First-principles data

With r2SCAN, we obtain for FeCo₂Ni (#119) a Vzz at the Fe nucleus of 0.40 ×10²¹ V/m², an asymmetry parameter η of the Fe EFG tensor of 0.00, a Vzz at the Ni nucleus of -0.19 ×10²¹ V/m², an asymmetry parameter η of the Ni EFG tensor of 0.00, a Ni NQCC (absolute value) of 0.747 MHz and a highest Ni NQR frequency of 0.373 MHz.